DFT results

crystal  symmetry  system  theory  remark  result
intermetallic Ti<sub>2</sub>VAl  P4<sub>2</sub>/mmc  -  DFT-r2SCAN  the magnetic order is undecided  maximum magnetic moment on an individual atom 1.76 Bohr magnetons; magnetisation μ<sub>0M</sub> 0.07 T; absolute spin polarisation at the Fermi level 3 %; energy of the lowest non-ferromagnetic order relative to the ferromagnetic state -135 meV per magnetic atom
Tl2CuBr4  P4/mmm  -  r2SCAN+U+rVV10  -  formation energy -0.7 eV/atom
intermetallic Ti<sub>2</sub>PtGa<sub>3</sub>  P6<sub>3</sub>/mmc  -  DFT-r2SCAN  -  volume 15 Å³/atom
Tb2CuGe6  Amm2  -  DFT-r2SCAN  -  volume 19 Å³/atom
TbB6  Pm-3m  -  DFT-r2SCAN  -  average Tb Bader charge 1.87 e; average B Bader charge -0.31 e
Yb<sub>2</sub>(C<sub>2</sub>O<sub>4</sub>)(HPO<sub>3</sub>)<sub>2</sub>·4H<sub>2</sub>O  P-1  -  DFT-r2SCAN  -  carbon electric field gradient (V<sub>zz</sub>) 3.88 ×10²¹ V/m²; carbon electric field gradient (EFG) asymmetry parameter 0.33; phosphorus electric field gradient (V<sub>zz</sub>) 2.49 ×10²¹ V/m²; phosphorus electric field gradient (EFG) asymmetry parameter 0.95
Co5NiSe8  I-4m2  neutral Ni-on-Se antisite (next to 4 Co), 28-atom cell  r2SCAN+rVV10  doubtful  DOS within ~0.4 eV of E<sub>F</sub> 0.572 states/eV per atom; spin polarization around the Fermi energy 5.90 %; largest single-site spin moment (m<sub>max</sub>) 1.973 Bohr magnetons
Y<sub>4</sub>BiO<sub>4</sub>I  Cmmm  (311) slab  DFT-r2SCAN  -  γ<sub>surf</sub> 0.7 J/m2
GaPd2U  #62  (110) surface plane, PdGa-terminated, with U beneath  DFT-r2SCAN  -  Ga surface-atom displacement along the outward normal, referenced to the slab center 0.02 angstrom; Pd surface-atom displacement along the outward normal, referenced to the slab center -0.33 angstrom
intermetallic MoMnCo<sub>2</sub>  P4/mmm  -  DFT-r2SCAN  -  unscreened free-electron (Drude) plasma energy 4.50 eV; minimum Drude plasma frequency over polarization directions 4.24 eV; lowest plasmon energy ħω_pl 9.81 eV; solar-weighted absorptance of an optically thick sample 42 %; VLT (10 nm film) 14 %; width of the hyperbolic frequency range 0.00 eV
Se<sub>53</sub>S<sub>26</sub>Ge<sub>13</sub>Te<sub>8</sub> glass  -  -  r2SCAN+rVV10  a learned potential made the glass  ρ 3.81 g/cc
intermetallic Mg<sub>3</sub>ZnGa  C2/m  V<sub>Ga</sub><sup>0</sup>, Ga-rich chemical potentials  DFT-r2SCAN  -  defect formation energy without geometry optimisation 0.82 eV